Calculated properties

- AgZn2InS4 in Pc, monoclinic: HSE06 hybrid DFT net moment 0.00 μB per formula unit
- Cs9Au2 in R-3, rhombohedral: r2SCAN meta-GGA net magnetic moment 0.00 μB per formula unit
- MnCoNi6 in R-3m, rhombohedral: DFT (PBEsol) (remark: another spin order may be lower) magnetic moment 8.02 μB/formula unit
- Rb2BaHf4Ge3O16 in Cm: r2SCANh magnetic moment per formula unit 0.00 μB
- NbNi2Pt6 in P-31m, trigonal: DFT (PBE) net magnetic moment 0.00 μB/formula unit
- Ti8GaC4 in I4/m, tetragonal: r2SCAN meta-GGA net magnetic moment 0.00 μB/formula unit
- OsIr3Al4 in R-3m, rhombohedral: r2SCAN meta-GGA magnetic moment per formula unit 0.00 μB
- CoNiF4 in Cmmm, orthorhombic: LDA+U total spin moment 1.00 μB/formula unit